Calculated properties

Crystal; Symmetry; Case; Functional; Result
CoNiIr₃In₂; P6₃/mmc, hexagonal; -; r2SCAN; "volumetric mass density 13.17 g/cm^3; formation energy ΔEcp relative to the most competing phases 233 meV atom⁻¹; cohesive energy of the solid 4.97 eV/atom; electronic DOS g(EF) 0.68 per eV per atom"
LiZrRuSb; F4̄3m, cubic; -; HSE06; "computed minimum direct band gap 2.40 eV; computed Eg (with SOC) 1.89 eV; computed lowest direct energy gap with spin–orbit effects 2.39 eV"
TaMoPt6; Pmm2; -; r2SCAN; "orbital-resolved DOS at EF for Ta 5d (eV⁻¹ per Ta atom) 0.35; orbital-resolved DOS at EF for Mo 4d (eV⁻¹ per Mo atom) 1.13; orbital-resolved DOS at EF for Pt 5d (eV⁻¹ per Pt atom) 0.33"
La₂SnSi₂; Cmmm, orthorhombic; -; r2SCAN; "Im ε_inter at ħω = 0.5 eV 36; Im ε_inter at ħω = 0.75 eV 30; Im ε_inter at ħω = 1 eV 28; Im ε_inter at ħω = 1.25 eV 26; Im ε_inter at ħω = 1.5 eV 27; Im ε_inter at ħω = 2 eV 25"
Zr₄Rh₂N; Fd3̄m, cubic; -; r2SCAN; "shortest Zr–N distance 2.31 Å; shortest Zr–Rh distance 2.74 Å"
YSc₃Ir₄; P4/mmm, tetragonal; -; r2SCAN; incompressibility 168 GPa
Ca3NbN3; Cmcm; neutral Ca vacancy, site 4c at 0 0.11 0.25, Ca-rich; r2SCAN; E_form 3.51 eV
SrMg2Ge; P4/nmm; -; r2SCAN; "Sr-site Vzz 4.49 ×10²¹ V/m²; asymmetry parameter η of the Sr EFG tensor 0.00; unsigned quadrupole coupling constant (QCC) of Sr 33.1 MHz; highest zero-field quadrupole resonance frequency of the Sr nuclei 5.52 MHz; Ge-site Vzz 7.12 ×10²¹ V/m²; asymmetry parameter η of the Ge EFG tensor 0.00"